V5CN4 (R-3m, No. 166) by r2SCAN -> volume of the unit cell (hexagonal axes) 260.5 Å³, number of atoms in the cell 30